Simulation summary

r2SCAN predicts that MnPt7Si2 (I4/mmm) has a NN Pt–Si separation of 2.42 Å and a NN Mn–Pt separation of 2.80 Å.
vdW-DF-cx predicts that Ru2AgCu5 (P3m1) (-3% uniaxial strain along [0001]) has a density of states N(E) averaged over approximately EF ± 0.2 eV of 0.810 states/eV per atom.
r2SCAN+rVV10 gives Zr3Si (110) deposited on Gd2O3 (110) (remark: this method failed a lab check: work of separation) a work of separation W_sep of 1.89 J/m².
r2SCAN predicts that the EuHgPb(10-10) surface (P63mc) (17.2 Å film) (remark: doubtful: it includes the strain energy of another functional's geometry) has a surface energy γ of 0.78 J/m².
r2SCAN with HSE06 band edges predicts that the point defect V_Mg in Mg5Se4S (Immm) (site 2a at 0 0 0, in the growth that favours it most) (remark: further charges may be stable) has a formation energy in the +4 charge state with the Fermi level at the valence band maximum of 1.44 eV, a formation energy in the +2 charge state with the Fermi level at the valence band maximum of 1.32 eV, a formation energy in the +1 charge state with the Fermi level at the valence band maximum of 2.40 eV, a formation energy in the 0 charge state with the Fermi level at the valence band maximum of 2.04 eV, a formation energy in the -1 charge state with the Fermi level at the valence band maximum of 2.32 eV and a formation energy in the -2 charge state with the Fermi level at the valence band maximum of 2.84 eV.
r2SCAN predicts that YScZr2As4 (P2/m) has an occupied As 4s band center relative to the Fermi level of -11.53 eV, an As 4p electron count per atom (filled states) of 3.9 and an occupied As 4p band center relative to the Fermi level of -3.53 eV.
r2SCAN predicts that Ca3BCNCl2 (Pnma) has a C44 of 12.6 GPa, a C55 of 26.0 GPa and a C66 of 30.5 GPa.
GAM predicts that CsBe4P3 (P4/mmm) (+1% uniaxial strain along [100]) has a calculated energy gap of 0.54 eV.
r2SCAN+rVV10 predicts that Cu2MoSe4 (I-42m) has a median optical excitation energy of 3.436 eV.
r2SCAN gives rock-salt ScAs (Fm-3m) a root-mean-square band velocity at EF of 7.14 10⁵ m/s, a plasma frequency for light polarized along a of 2.62 eV, a plasma frequency for light polarized along b of 2.62 eV and a plasma frequency along the c axis of 2.62 eV.
r2SCAN+rVV10 with HSE06 band edges predicts that Cl on O's site in S2I2O11 (P21/c) (site 4e at 0.08 0.67 0.68) has a (+1/0) charge transition level above the VBM of 2.97 eV, a (+1/0) charge transition level below the CBM of 1.36 eV, a (0/-1) charge transition level above the VBM of 3.29 eV and a (0/-1) charge transition level below the CBM of 1.05 eV.
r2SCAN+rVV10 with HSE06 band edges gives InN (11-20) grown on SnO (001) a barrier height for holes going from InN to SnO of -1.15 eV and a barrier height for electrons going from SnO to InN of -0.71 eV.
HSE06 gives CsRbAl2S4 (C2) (-3% uniaxial strain along [010]) a calculated energy gap of 4.50 eV.
r2SCAN gives Sc5Zr (P-62m) a DOS(EF) of 1.02 per eV per atom.
r2SCAN predicts that Sr3Ru4Sn4 (I-43m) has an unscreened Drude ħω_p of 2.11 eV, an energy of the lowest plasmon mode of 12.11 eV, a Q_LSP (−ε′/ε″) at 633 nm of 0.00, a solar-weighted absorptance of an optically thick sample of 50 %, a visible light transmittance of a 10 nm film of 36 % and an absorptive part ε2 of the interband dielectric function averaged from 800 to 2500 nm of 28.
r2SCAN predicts that Tl3HfF7 (R3m) has a bulk modulus K of 32 GPa.